| formula | space group | system | method | remark | result | experiment |
|---|---|---|---|---|---|---|
| ordered Sc₂In₀.₅Al₀.₅ | P-6m2 | - | HSE06 | - | electronic DOS in a window of about ±0.2 eV centered on the Fermi energy 0.967 states/eV per atom; shear modulus (VRH average) 42.25 GPa; E_VRH 106.3 GPa; C11 128.2 GPa; C12 70.92 GPa; C13 28.80 GPa | - |
| Ba₃AlO₅ | I4/mcm | Cd_Al, 1 out of 8 | PET-OMAD-S (machine-learned potential) | - | substitution energy E_sub 7.29 eV | - |
| Ag₂HgBr₃Cl | Cm | - | r²SCAN+rVV10 | - | m_h* at 12° from [10−1] 1.0 m_0; m*_h,b 2.2 m_0; m_h* at 29° from [101] 2.9 m_0 | - |
| alpha-MnC₂O₄·2H₂O (20-1) surface | - | 2 H termination above O and, on the other side, MnC₂O₄ termination above 2 H | r²SCAN+U+rVV10 | - | surface energy averaged over both terminations 0.35 J m⁻²; average tensile surface stress (τ_11 + τ_22)/2 0.6 N/m | - |
| RuSF2 | P21 | - | r²SCAN+rVV10 | - | calculated density 5.04 g/cm³; energy relative to competing phases 117 meV/atom; cohesive energy E_c 4.26 eV/atom; DOS at the Fermi level 0.09 per eV per atom | - |
| RaThAs₂ | R-3m | - | r²SCAN+rVV10 shifted to the HSE06 gap | - | computed absorption onset energy minus bandgap 0.26 eV; direct absorption edge (α = 10 μm⁻¹) 1.21 eV; α at 589 nm (direct transitions only) 20 per μm; ideal PCE at 0.5 μm absorber thickness (direct transitions only) 19.8 % | - |
| CsNa₂Be₆(BO₃)₅ | C2 | - | r²SCAN | - | conduction-band Fröhlich electron–phonon coupling constant 3.47; polaron binding energy for electrons 200 meV; polaron mass for electrons 1.2 m_0; average LO phonon energy 55 meV | - |
| diamond-cubic germanium | - | - | LDA | the same as without the splitting, since it has no polar mode | ω_max(Γ) with LO-TO splitting 291 1/cm | zone-centre LO phonon = 300 cm⁻¹ (diamond, degenerate with TO) |
| Hf4MnPd | P4/mmm | - | r²SCAN | - | volume-normalised absorption cross-section of a small spherical particle in water over 400–700 nm 15 μm²/μm³; volume-normalised absorption cross-section of a small spherical particle in water over 700–1350 nm 5.1 μm²/μm³ | - |
| Pr₇Ni₂Si₅ | Pnma | - | r²SCAN | - | Pr-5d N(E_F) per eV per Pr atom 0.82; Ni-3d N(E_F) per eV per Ni atom 0.52; Si-3p N(E_F) per eV per Si atom 0.28 | - |
| rutile germanium(IV) oxide | - | Pb_Ge, 1 out of 8 | r²SCAN+rVV10 | - | substitution energy E_sub 3.98 eV | - |
| Sc₂ZrCo | P4/mmm | - | r²SCAN | - | reflectivity for light of wavelength 450 nm 50 %; reflectivity for light of wavelength 550 nm 54 %; reflectivity for light of wavelength 633 nm 51 %; reflectivity for light of wavelength 650 nm 51 % | - |
| Na₃CaMg₃AlF₁₄ | R-3m | - | r²SCAN | - | mean Na on-site force constant 53 N/m; mean Ca on-site force constant 133 N/m; mean Mg on-site force constant 214 N/m; mean Al on-site force constant 409 N/m; mean F on-site force constant 126 N/m | - |
| NbSe₂ICl | P-1 | - | r²SCAN+rVV10 | - | computed minimum direct band gap with spin-orbit coupling 1.28 eV | - |
| LiBa2Si3 | Fddd | - | r²SCAN | - | average electron effective mass 0.70 m_0 | - |
| Fe₃InO₆ | P-3m1 | - | HSE06 | - | computed direct gap E_g^dir 2.84 eV | - |
| La₃Cu₃BiSb₃ | R3c | temperature: 900, bands: hse06, carriers: holes, doping: 19 | strained cells' stresses (r²SCAN) | - | P-wave modulus (AMSET input) 136 GPa | - |
| Y₂TiCo₁₆ | R3m | - | r²SCAN + spin-orbit coupling | - | spin magnetisation 1.21 T | - |
| Zr₃NbAl₂C₂ | P3m1 | (0001) biaxial strain, ε_∥ = +2%, ε_⊥ = 0 | WC | - | electronic DOS in a window of about ±0.2 eV centered on the Fermi energy 0.382 states/eV per atom; E_strained − E_unstrained 13.58 meV/atom; direction-averaged in-plane stress σ_ip (positive for tension) 6.243 GPa | - |
| Y₂GaSbO₇ | Imma | wavelength: 248, thickness: 2000, diameter: 50, bias: 3, gap: HSE06, bands: semilocal, shift: 0.22 | a photodiode's simulation (drift-diffusion from r²SCAN and HSE06, with an input set by hand) | with an input set by hand | photodiode 3 dB bandwidth 1.81 GHz; quantum efficiency at a wavelength of 248 nm 86 %; η × f_3dB 1.56 GHz; photodiode saturation current density 672.2 A/cm² | - |
| Sn15Os3O14 | Cm | - | HSE06 | - | computed energy band gap 2.45 eV | - |
| amorphous Se₅₄Ge₄₆ | - | - | r²SCAN with HSE06's shift | a learned potential made the glass; this method failed a lab check: Tauc gap, between like materials | computed optical gap E_opt from Tauc extrapolation 0.988 eV | - |
| K3Tl2S4 | C2/c | - | r²SCAN+rVV10 | - | Tl-6s N(E_F) per eV per Tl atom 0.67; Tl-6p N(E_F) per eV per Tl atom 0.069; S-3p N(E_F) per eV per S atom 0.59 | - |
| CoRh₃ | P-6m2 | - | HSE06 | - | computed energy band gap 0.00 eV | - |